Computed values

| crystal | symmetry | method | result |
|---|---|---|---|
| IrTiSr$_{2}$O$_{6}$ | C2/m, No. 12 | DFT (r2SCAN) | average spin moment per Ir atom including induced moments 0.99 μ_B |
| MnBi$_{4}$S$_{7}$ | C2/m, No. 12 | r2SCAN+rVV10 | EFG tensor eigenvalue V$_{zz}$ for Mn -5.65 ×10²¹ V/m²; EFG asymmetry parameter η at the Mn site 0.15; magnitude of the Mn quadrupole coupling constant 45.1 MHz; highest Mn NQR frequency 13.5 MHz |